DFT results

Task: estimate the r2SCAN result for TiV(BO3)2 (R-3).
Answer: unit cell volume (hexagonal axes) 275.4 Å³, number of formula units Z 3 and volume per atom 9.180 Å³

Q: What does AM05 give for Cs3NaMoWO8 (P3m1)?
A: The unit cell volume is 284.3 Å³, the number of formula units Z is 1 and the volume per atom is 20.31 Å³.

Q: What does r2SCAN give for Ta3NbNi12 (P4/mmm)?
A: The unit cell volume is 192.3 Å³ and the number of formula units Z is 1.

Task: estimate the r2SCAN result for Ba2MoN3 (Cmce).
Answer: unit cell volume (48 atoms) 945.1 Å³ and volume per atom 19.69 Å³

Q: What does PET-OMAD-S (machine-learned potential) give for GaAlNAs (P3m1)?
A: The unit cell volume is 130.0 Å³, the number of atoms in the cell is 8 and the volume per atom is 16.25 Å³.

Task: estimate the CHGNet 0.3.0 (machine-learned potential) result for antifluorite sodium selenide.
Answer: unit cell volume (12 atoms) 322.5 Å³

Q: What does SOGGA give for ScSbSe (P4/nmm)?
A: The unit cell volume is 136.9 Å³, the number of formula units Z is 2 and the volume per atom is 22.81 Å³.

Task: estimate the PBEsol result for NaAgAl2S4 (I-4).
Answer: unit cell volume 345.3 Å³, number of atoms in the cell 16 and volume per atom 21.58 Å³

Task: estimate the r2SCAN result for magnesium thioaluminate (Imma).
Answer: unit cell volume 520.5 Å³ and number of atoms in the cell 28

Q: What does r2SCAN give for MgScCuP2 (magnesium scandium copper phosphide) (P3m1)?
A: The unit cell volume (Z = 1) is 88.01 Å³.

Q: What does PBEsol give for Rb4HfTe4 (I-42m)?
A: The unit cell volume is 1032 Å³ and the number of atoms in the cell is 18.

Q: What does r2SCAN give for Ba2CrOsO6 (barium chromium osmium oxide) (R3m)?
A: The unit cell volume (hexagonal axes) is 801.0 Å³, the number of atoms in the cell is 60 and the volume per atom is 13.35 Å³.

Task: estimate the LDA result for CaDy3Ni6P6O2 (P4mm).
Answer: unit cell volume (18 atoms) 244.1 Å³

Task: estimate the optPBE-vdW result for In2GeSTe2 (P3m1).
Answer: unit cell volume 171.1 Å³, number of atoms in the cell 6 and volume per atom 28.51 Å³

Task: estimate the optB88-vdW result for MoSnPt2Se8 (molybdenum tin platinum selenide) (P2/m).
Answer: unit cell volume 280.1 Å³ and number of formula units Z 1

Q: What does PBEsol give for the Ni-Cu-Sn compound Ni2CuSn (Ama2)?
A: The unit cell volume (16 atoms) is 205.0 Å³.